Calculated properties

r2SCAN+rVV10 shifted to the HSE06 gap run on Cs3LiMg2Cl8 (P-3m1) finished: photon energy hν at the 1 per micron onset of direct absorption = 6.71 eV, computed E_onset − Eg = 0.09 eV, photon energy hν at the 10 per micron onset of direct absorption = 7.58 eV, absorption coefficient at 589 nm from direct transitions = 0.00 per μm, theoretical maximum power conversion efficiency of a 0.5 μm thick solar cell from direct absorption = 0.0 %
r2SCAN+rVV10 and r2SCAN run on Bi2MgSrBa (Cmc21) finished: ⟨ħω_LO⟩ = 15 meV
PET-OMat-S (machine-learned potential) run on SnBe2GeAs4 (I-4) finished: wavenumber of the lowest-lying optical phonon at the Brillouin zone centre (negative if imaginary) = 85.62 cm-1
r2SCAN+U run on NaNpSn2Cl8 (P-1) finished: magnetization = 0.13 T
r2SCAN run on Nb4Ti2C3P3 (C2/c) finished: D(EF) = 0.25 per eV per atom
Boltzmann equation in r2SCAN run on SiB4O8 (C2), temperature: 300 finished: r2SCAN direction-averaged lattice thermal conductivity κL at 300 K = 55.6 W/m-K, lowest principal lattice thermal conductivity at 300 K from the phonon Boltzmann equation with r2SCAN force constants = 43.60 W/m-K, κph anisotropy ratio (max/min, 300 K, r2SCAN-BTE) = 1.69, average phonon linewidth-to-frequency ratio at 300 K from the Boltzmann transport equation with r2SCAN = 0.45 %, wave-like tunneling fraction of the lattice thermal conductivity at 300 K from the Boltzmann transport equation with r2SCAN = 0.35 %
r2SCAN run on C15 YIr2 (Fd-3m) finished: bandgap calculated with spin–orbit coupling (SOC) = 0.00 eV; vs observed: band gap = 0 eV (a metal, no gap)
r2SCAN run on Sr3MgAg3 (C2/m) finished: worst-axis resistivity scaling figure of merit ρ0 × λ = 33.5 ×10⁻¹⁶ Ω m²
HSE06 run on CuLa3GeS7 (P63), Sb-for-Ge substitution finished: E(+1/0) - E_VBM = 1.75 eV, E_CBM - E(+1/0) = 0.96 eV, E(0/-1) - E_VBM = 1.84 eV, E_CBM - E(0/-1) = 0.87 eV
r2SCAN with HSE06 band edges run on AlGa3P4 (I-42m), Ga interstitial, in the growth that favours it most finished: energy of defect formation with the Fermi level at the gap centre = 3.28 eV
r2SCAN run on TcLu2Ba3O9 (P-3m1) finished: Vzz(Lu) = -0.41 ×10²¹ V/m², EFG asymmetry (Lu) = 0.00, absolute value of eQV_zz/h at the lutetium nucleus = 34.4 MHz, highest Lu NQR frequency = 7.38 MHz, Vzz(Tc) = -11.6 ×10²¹ V/m², EFG asymmetry (Tc) = 0.00
r2SCAN+SOC run on Al3Ru6NbTi2 (P-3m1) finished: mean atomic volume = 14.1 A^3/atom
r2SCAN+rVV10 run on BaF2 (111)/triclinic HfZrO4 (001) [baddeleyite (001)] junction finished: work of separation = 1.27 J m-2, shortest distance across the interface = 2.15 Å, interface dipole potential step ΔV = -2.38 eV
r2SCAN run on PtPdW (Imm2) finished: unscreened plasma energy of the conduction electrons = 5.57 eV, smallest eigenvalue of the unscreened plasma frequency tensor = 3.54 eV, solar absorptance αs (opaque) = 39 %, daylight transmittance of a 10 nm film = 15 %, energy width ΔE of the hyperbolic window = 0.10 eV, average interband dielectric loss factor ε″ over the 800–2500 nm band = 31
HSE06 run on Ca5B3O9F (Cm), antisite O on the F sublattice (remark: further charges may be stable) finished: E(0/-1) - E_VBM = 1.13 eV, E_CBM - E(0/-1) = 4.91 eV
r2SCAN run on La5AsS4 (I4/mmm) finished: r2SCAN resistivity of a square wire of width 8 nm at 300 K, including any spin-orbit correction = 36.5 micro-ohm cm, Drude momentum relaxation time of electrons at 300 K in r2SCAN, with any spin-orbit coupling correction included = 9.9 fs, electrical resistivity due to phonon scattering at 77 K in the Ziman approximation, using r2SCAN with any correction for spin-orbit interaction = 3.93 micro-ohm cm, plasma frequency (r2SCAN, with any SOC correction) = 4.72 eV, phonon-limited TCR at 300 K = 0.356 % per K, maximum-to-minimum directional resistivity ratio from r2SCAN with any spin-orbit coupling correction = 1.11
G0W0+BSE run on Al2SeSCl2 (Pm) finished: lowest direct exciton binding energy = 0.540 eV, R(589 nm) = 11.04 %, n at 589 nm = 1.995
r2SCAN+rVV10 with HSE06 band edges run on LaPd3 (111)/FeP2 (001) interface (remark: this method failed a lab check: a barrier's change between two metals on one substrate) finished: n-type Schottky barrier height = 0.70 eV, p-type Schottky barrier height = 0.92 eV
r2SCAN run on ErMnGe (Pnma) finished: absorption cross section per unit volume of a small sphere in water from 400 to 700 nm = 15 μm²/μm³, absorption cross section per unit volume of a small sphere in water from 700 to 1350 nm = 5.3 μm²/μm³
r2SCAN run on Al3Tl2NaF12 (R-3m) finished: electron DOS mass mde = 6.4 m_0, electron effective density of states (Nc) at 300 K = 4.1e+20 cm⁻³, ΔE to next CB = 0.26 eV, effective mass of holes = 17 m_0, valence-band density-of-states effective mass = 25 m_0, valence-band effective DOS at 300 K = 3.2e+21 cm⁻³
PET-OMat-S (machine-learned potential) run on SnSc2 (I4/mmm) (remark: doubtful: it relaxed to a cell whose proportions differ from the given one's by over 8%) finished: wavenumber of the lowest-lying optical phonon at the Brillouin zone centre (negative if imaginary) = 140.7 cm-1
r2SCAN+U run on CrSnO4B (Pnma), at 300 K finished: median heat-carrier MFP = 120 nm, median vg of heat-carrying phonons = 3.2 km/s, median phonon lifetime (heat-carrying modes) = 35 ps
r2SCAN+rVV10 run on R-3m TlBiS2(10-14) on F-43m TiCoSb(110) finished: work of separation = 1.81 J m-2, shortest distance across the interface = 2.22 Å, interface dipole potential step ΔV = -0.27 eV
PBEsol run on LuC8 (P6/mmm) (remark: without LO-TO splitting) finished: highest-frequency Γ mode without LO–TO splitting = 1487 cm-1
r2SCAN run on SnCuRhMn (F-43m) finished: average Bader volume per Mn atom = 11.5 Å^3, average Bader volume per Rh atom = 18.7 Å^3, average Bader volume per Cu atom = 13.1 Å^3, average Bader volume per Sn atom = 17.1 Å^3
r2SCAN+U run on Mn2NdBaO5 (P4/mmm) finished: Ba 5d PDOS at EF (states/eV/Ba atom) = 0.002, Nd 5d PDOS at EF (states/eV/Nd atom) = 0.007, Mn 3d PDOS at EF (states/eV/Mn atom) = 0.19, O 2p PDOS at EF (states/eV/O atom) = 0.057
r2SCAN run on Cu2MgSiSe2S2 (Fmm2), (001) surface, ending in half a plane of Cu over 2 S, from the bulk band edges finished: surface ionisation energy = 4.87 eV
r2SCAN shifted to the HSE06 gap run on Sr2CuSe2O6Cl2 (P21/c) finished: n(0) = 1.82, electronic part of the relative permittivity (εel) = 3.30, n at 589 nm = 1.85, long-wavelength Δn = 0.097, birefringence value (Δn) at λ = 589 nm = 0.110, Abbe number = 39
r2SCAN+rVV10 run on NiTaS5 (041) (Cmcm), top layer S, then half a plane of Ni and S finished: electron work function = 5.73 eV
r2SCAN+rVV10 run on K8O3I2 (C2/m) finished: E_hull = 68 meV per atom, E_coh per atom = 2.77 eV/atom, ρ = 2.33 g/cm3, ΔHf (incl. SOC) = -1.316 eV/atom
r2SCAN run on NH4AlBP2O8(OH) (P21/c) finished: N 2p PDOS per atom integrated over occupied states = 4.2, centre of gravity of the occupied N 2p states with respect to the top of the valence band = -6.96 eV, H 1s PDOS per atom integrated over occupied states = 0.4, centre of gravity of the occupied H 1s states with respect to the top of the valence band = -7.05 eV, Al 3p PDOS per atom integrated over occupied states = 0.8, centre of gravity of the occupied Al 3p states with respect to the top of the valence band = -5.21 eV
r2SCAN+U+rVV10 run on V2BaCl6 (P-31m) finished: mean atomic volume = 26.8 A^3/atom